Computed values

With PBEsol, we obtain for Si5Sn (Cmmm) a unit cell volume of 201.4 Å³, a number of atoms in the cell of 12 and a volume per atom of 16.79 Å³.

Calculations on Ga5N2Sb2As (C2) with PET-MAD-S 1.6 (machine-learned potential) yield a unit cell volume of 383.9 Å³ and a number of atoms in the cell of 20.